DFT results

HSE06+D3 run on Cr5Ga (C2/m) finished: highest magnetic moment on any atom = 3.09 μB, saturation magnetic polarisation Js = 0.00 T
r2SCAN run on Zr5Mn5Si5H3 (Pmmn) finished: highest magnetic moment on any atom = 2.41 μB, saturation magnetic polarisation Js = 0.00 T, absolute DOS spin polarization at EF = 0.0 %, magnetic energy difference ΔE = E_other − EFM (lowest-energy other order) = -5 meV per magnetic atom
r2SCAN run on LuZrZn2 (Fm-3m) finished: highest magnetic moment on any atom = 0.36 μB, saturation magnetic polarisation Js = 0.00 T, absolute DOS spin polarization at EF = 0.0 %, magnetic energy difference ΔE = E_other − EFM (lowest-energy other order) = -7 meV per magnetic atom
r2SCAN+U+rVV10 run on Cs3V2Br9 (P-3m1) (remark: the magnetic order is undecided) finished: highest magnetic moment on any atom = 1.82 μB, saturation magnetic polarisation Js = 0.00 T, magnetic energy difference ΔE = E_other − EFM (lowest-energy other order) = 0.0 meV per magnetic atom
r2SCAN run on Cu4TiTe4 (Amm2) finished: highest magnetic moment on any atom = 0.43 μB, saturation magnetic polarisation Js = 0.02 T, absolute DOS spin polarization at EF = 62 %, magnetic energy difference ΔE = E_other − EFM (lowest-energy other order) = 3 meV per magnetic atom
r2SCAN+U run on BiFeO3 (P63/mmc) finished: highest magnetic moment on any atom = 3.85 μB, saturation magnetic polarisation Js = 0.00 T, magnetic energy difference ΔE = E_other − EFM (lowest-energy other order) = -149.3 meV per magnetic atom [experiment: BiFeO3 (R3c): saturation magnetisation 0.0013 T (298 K, approximate, epitaxial film of an antiferromagnet); BiFeO3 (perovskite, R3c): ordered moment 3.7 μB (for Fe, neutron diffraction)]
r2SCAN run on W2FeCoSi2 (Ama2) finished: highest magnetic moment on any atom = 2.06 μB, saturation magnetic polarisation Js = 0.00 T, absolute DOS spin polarization at EF = 0.0 %, magnetic energy difference ΔE = E_other − EFM (lowest-energy other order) = -12 meV per magnetic atom
r2SCAN run on Y2Co7 (R-3m) finished: highest magnetic moment on any atom = 1.88 μB, saturation magnetic polarisation Js = 0.92 T, absolute DOS spin polarization at EF = 65 % [experiment: Y2Co7 (phase not stated): saturation moment per atom 0.822 μB]